Simulation summary

| Formula | Symmetry | Theory | Volume of the conventional unit cell [Å³] | Number of atoms in the cell | Volume per atom [Å³] |
|---|---|---|---|---|---|
| BaCd2In2 | I4/mmm | r2SCAN meta-GGA | 290.4 | 10 | 29.04 |